First-principles data

formula & symmetry & method & result \\
\hline
rhombohedral TaWMoN$_3$ & R3, rhombohedral & PET-MAD-S 1.6 (machine-learned potential) & conventional cell volume (hexagonal axes) 186.1 Å³; number of formula units Z 3; volume per atom 10.34 Å³ \\
trigonal MgZn$_3$Se$_3$Te & P3m1, trigonal & AM05 & conventional cell volume 204.5 Å³; number of formula units Z 1; volume per atom 25.57 Å³ \\
tetragonal Tb$_2$BiO$_2$ & I4/mmm, tetragonal & PBE & conventional cell volume 210.2 Å³; number of atoms in the cell 10 \\
hexagonal AgCuAl$_2$O$_4$ & P-6m2, hexagonal & r2SCAN+rVV10 & conventional cell volume (8 atoms) 82.95 Å³ \\